First-principles data

F6 In1 Tl1 (No. 31), carriers: electrons | PBEsol, with HSE06's band energies | best-axis electron mobility from a full-matrix-element calculation 53 cm2/V·s | electron mobility weighted by the density-of-states effective mass to the power 3/2 12 cm2/V·s | electron momentum relaxation time 11 fs | magnitude of the Seebeck coefficient at an electron concentration of 10¹⁸ cm⁻³ in that model 330 μV K⁻¹ | share of electron resistivity from LA and TA phonon scattering (nearest 5%) 0.00 % | conduction-band density-of-states mass from the HSE06 band structure 0.39 m₀